First-principles data

When CaW$_{2}$O$_{6}$ (Pnma, orthorhombic) is calculated with HSE06 hybrid DFT, the V/N is 12.8 Å³ per atom.